SevenNet-0 (machine-learned potential) predicts that Zr3Ru2Ir (P4/mmm) has a C44 of 35.51 GPa, a highest zone-center phonon frequency of the computed cell of 176.0 cm⁻¹, a Poisson's ratio (Voigt–Reuss–Hill average) of 0.447, an aggregate compressional wave velocity V_P of 4.531 km/s, a polycrystalline transverse sound velocity of 1.399 km/s and a θ_D from elastic constants of 181.5 K. PET-MAD-S 1.6 (machine-learned potential) gives GaAl2P2Sb (P3m1) a C44 of 34.83 GPa, a Poisson's ratio (Voigt–Reuss–Hill average) of 0.264, an estimated Vickers hardness (empirical correlation) of 5.798 GPa, an aggregate compressional wave velocity V_P of 5.700 km/s, a polycrystalline transverse sound velocity of 3.228 km/s and a θ_D from elastic constants of 375.3 K. PET-OMat-S+D3(BJ) (machine-learned potential) predicts that AlPSnS (P3m1) has a C44 of 15.43 GPa and a Poisson's ratio (Voigt–Reuss–Hill average) of 0.214. PET-OMAD-S (machine-learned potential) gives CsLiTeBr6 (P312) a C44 of 5.34 GPa, a highest zone-center phonon frequency of the computed cell of 258.9 cm⁻¹, a Poisson's ratio (Voigt–Reuss–Hill average) of 0.325, an aggregate compressional wave velocity V_P of 2.149 km/s, a polycrystalline transverse sound velocity of 1.094 km/s and a θ_D from elastic constants of 108.8 K. PET-OMat-S (machine-learned potential) gives BaLa2Co (R-3m) a C44 of 5.51 GPa, a Poisson's ratio (Voigt–Reuss–Hill average) of 0.310, an aggregate compressional wave velocity V_P of 2.305 km/s, a polycrystalline transverse sound velocity of 1.210 km/s and a θ_D from elastic constants of 120.3 K. MACE-MPA-0 (machine-learned potential) predicts that MgAl2PbO6 (R3) (cell parameters taken from MgAl2GeO6) has a C44 of 108.5 GPa, a Poisson's ratio (Voigt–Reuss–Hill average) of 0.320, an aggregate compressional wave velocity V_P of 7.752 km/s, a polycrystalline transverse sound velocity of 3.988 km/s and a θ_D from elastic constants of 631.5 K. GGA-PBEsol gives In3Al2N2P3 (R3m) a C44 of 34.11 GPa, a Poisson's ratio (Voigt–Reuss–Hill average) of 0.311, an estimated Vickers hardness (empirical correlation) of 6.030 GPa, an aggregate compressional wave velocity V_P of 5.686 km/s, a polycrystalline transverse sound velocity of 2.976 km/s and a θ_D from elastic constants of 370.6 K. MACE-MPA-0 (machine-learned potential) predicts that HfV3P2 (I4mm) has a C44 of 80.09 GPa and a Poisson's ratio (Voigt–Reuss–Hill average) of 0.296. r²SCAN predicts that MgRh2S4 (Fd-3m) has a C44 of 48.65 GPa, a Poisson's ratio (Voigt–Reuss–Hill average) of 0.341, an aggregate compressional wave velocity V_P of 5.883 km/s, a polycrystalline transverse sound velocity of 2.892 km/s and a θ_D from elastic constants of 365.9 K. PET-MAD-S 1.6 (machine-learned potential) predicts that La2HfRh4Sn3 (P-4m2) has a C44 of 17.10 GPa, a Poisson's ratio (Voigt–Reuss–Hill average) of 0.399, an aggregate compressional wave velocity V_P of 3.826 km/s, a polycrystalline transverse sound velocity of 1.569 km/s and a θ_D from elastic constants of 189.4 K. SevenNet-0 (machine-learned potential) predicts that FeCo2Ga3 (P4/mmm) has a C44 of 86.51 GPa, a Poisson's ratio (Voigt–Reuss–Hill average) of 0.334, an aggregate compressional wave velocity V_P of 5.028 km/s, a polycrystalline transverse sound velocity of 2.510 km/s and a θ_D from elastic constants of 364.5 K. GGA-PBEsol predicts that chalcopyrite magnesium silicon arsenide has a C44 of 40.95 GPa, a Poisson's ratio (Voigt–Reuss–Hill average) of 0.311, an aggregate compressional wave velocity V_P of 5.239 km/s, a polycrystalline transverse sound velocity of 2.742 km/s and a θ_D from elastic constants of 319.4 K.